DFT results

crystal & space group & theory & result \\
\hline
BaMg$_{2}$F$_{6}$ & P4/mmm, #123 & r2SCAN+rVV10 & cell volume V (Z = 1) 128.3 Å³; volume per atom 14.26 Å³ \\
ScAlSi & P-62m & r2SCAN meta-GGA & unit cell volume (9 atoms) 153.5 Å³; volume per atom 17.06 Å³ \\
AgZn3 & P-6m2 & MACE-MPA-0 (machine-learned potential) & unit cell volume 63.01 Å³; number of formula units Z 1; volume per atom 15.75 Å³ \\
W3Fe3C & Fd-3m & r2SCAN meta-GGA & unit cell volume 1396 Å³; number of atoms in the cell 112 \\
AlNb$_{3}$O$_{6}$ & P6$_{3}$22, #182 & HSE06 hybrid DFT & volume of the conventional unit cell 216.8 Å³; number of formula units Z 2; volume per atom 10.84 Å³ \\
Na2GeTeO6 & R3 & r2SCAN meta-GGA & cell volume V (hexagonal axes, Z = 3) 359.4 Å³; volume per atom 11.98 Å³ \\
CeFeO$_{3}$ & Pnma, #62 & HSE06 hybrid DFT & unit-cell volume (Z = 4) 239.6 Å³; volume per atom 11.98 Å³ \\
Bi$_{3}$O$_{2}$Se$_{3}$ & I4/mmm, #139 & r2SCAN+rVV10 & conventional cell volume 721.9 Å³; number of atoms in the cell 32; volume per atom 22.56 Å³ \\
rock salt yttrium(III) nitride & - & r2SCAN meta-GGA & unit cell volume (8 atoms) 117.4 Å³ \\
NiCu$_{3}$ & Pm$\bar{3}$m, #221 & EAM (force field) & conventional cell volume (4 atoms) 46.44 Å³; volume per atom 11.61 Å³ \\
MgPt2Al9 & I41/amd & r2SCAN meta-GGA & unit cell volume (Z = 4) 799.2 Å³ \\
Li$_{2}$S (dilithium sulfide) & P6$_{3}$/mmc, #194 & WC & unit cell volume 83.97 Å³; number of atoms in the cell 6 \\
Zr6CN3 & R3 & GGA-PBE & unit cell volume (hexagonal axes) 442.4 Å³; number of formula units Z 3 \\
Li$_{3}$AgSc$_{8}$Ni$_{4}$ & I4/mmm, #139 & r2SCAN meta-GGA & cell volume V 584.7 Å³; number of atoms in the cell 32 \\
Cd$_{5}$OS$_{4}$ & I$\bar{4}$m2, #119 & DFT-LDA & unit cell volume (Z = 2) 439.5 Å³ \\
Pr2C2H & P21/m & r2SCAN meta-GGA & conventional cell volume 174.0 Å³; number of formula units Z 2 \\
Ta$_{2}$Al$_{3}$In & Fmmm, #69 & GGA-PBEsol & cell volume V 522.5 Å³; number of formula units Z 4 \\
ScNi$_{2}$Si$_{3}$ & I4/mmm, #139 & r2SCAN meta-GGA & volume of the unit cell 336.7 Å³; number of atoms in the cell 24; volume per atom 14.03 Å³ \\
zinc blende chromium(III) nitride & - & r2SCAN meta-GGA & unit cell volume (8 atoms) 84.64 Å³; volume per atom 10.58 Å³ \\
SrPt$_{2}$ZnGa & I$\bar{4}$m2, #119 & GGA-PBEsol & unit-cell volume (10 atoms) 194.8 Å³ \\
LaSe$_{2}$ (lanthanum diselenide) & P2$_{1}$/c, #14 & HSE06 hybrid DFT & unit cell volume (Z = 4) 313.2 Å³ \\
ZrGeAs & Pnma, #62 & r2SCAN meta-GGA & unit cell volume (Z = 4) 228.0 Å³; volume per atom 19.00 Å³ \\
LaIr$_{2}$Ga$_{2}$ & P4/nmm, #129 & r2SCAN meta-GGA & volume of the unit cell 189.3 Å³; number of formula units Z 2; volume per atom 18.93 Å³ \\
AgAu$_{2}$Zn & P4/mmm, #123 & r2SCAN meta-GGA & unit-cell volume 66.00 Å³; number of formula units Z 1 \\